When Ni12ZnAs3 (space group P4/mmm) is calculated with r²SCAN, the Bader volume averaged over Ni sites is 10.5 Å³, the Bader volume averaged over Zn sites is 10.5 Å³ and the Bader volume averaged over As sites is 13.9 Å³.
When cubic perovskite BaNbO3 (space group Pm-3m) is calculated with r²SCAN, the energy released on O$_2$ uptake is 7.95 eV per molecule and the O$_2$ uptake by weight in the first reaction step is 1.4 %.
When cubic LaSn$_3$ (111) on rhombohedral Bi$_2$Te$_3$ (0001) is calculated with r2SCAN+rVV10 (remark: this method failed a lab check: work of separation), the work of separation (WoS) is 0.50 J m⁻².
When Zn substituting for Pd in Nb2Pd4InGa (space group Pmmm) (1 in 16) is calculated with HSE, the density of electronic states g(E) within roughly 0.4 eV on either side of the Fermi level is 0.516 states/eV per atom.
When Na$_2$SrNpTe$_4$ (space group P2/m) is calculated with r2SCAN+rVV10, the average volume per atom is 33.2 Å3/atom.
We ran r²SCAN on Li$_3$GaSiO$_5$ (space group Pna2$_1$) (remark: signs depend on the cell's orientation) and found that its piezoelectric stress constant (e$_{15}$) is -0.24 C m⁻², its piezoelectric stress constant (e$_{24}$) is -0.26 C m⁻², its piezoelectric stress constant (e$_{31}$) is -0.37 C m⁻², its piezoelectric stress constant (e$_{32}$) is -0.39 C m⁻² and its piezoelectric stress constant (e$_{33}$) is 1.02 C m⁻².
We ran r2SCAN+U on FeB2O4 (space group P-1) and found that its E$_f$ is -2.33 eV atom⁻¹.
We ran r2SCAN with HSE06 band edges on silicon on the phosphorus site in BaP$_8$ (space group P$\bar{1}$) (2i site, fractional coordinates 0.1, 0.73, 0.96, growth regime where this defect forms most readily) and found that its E$_{form}$ at the VBM (q = +1) is 0.88 eV, its E$_{form}$ at the VBM (q = 0) is 1.24 eV and its E$_{form}$ at the VBM (q = -1) is 1.74 eV.